First-principles data

AuGaMgPd (#47) by r2SCAN → mean Bader basin volume (Mg) 5.3 Å³, mean Bader basin volume (Pd) 20.5 Å³, mean Bader basin volume (Au) 23.5 Å³, mean Bader basin volume (Ga) 14.2 Å³
Al₄W₁₁ (#2) by r2SCAN → shear modulus 108 GPa, Young's modulus 281 GPa